Calculated properties

| compound | space group | method | remark | result |
|---|---|---|---|---|
| Pt2GeSn | Fdd2, No. 43 | HSE06 | - | cell volume V 1180 Å³; number of formula units Z 16 |
| face-centered cubic Au | - | PBEsol | - | volume of the conventional unit cell 67.94 Å³; number of atoms in the cell 4 |
| Ti2Ni2Al | P4/mbm | MEAM (force field) | doubtful: it relaxed to a cell whose proportions differ from the given one's by over 8% | unit cell volume 135.5 Å³; number of formula units Z 2; volume per atom 13.55 Å³ |
| CsLiHfTe3 | Cmcm, No. 63 | r²SCAN | - | unit cell volume 805.2 Å³; number of formula units Z 4 |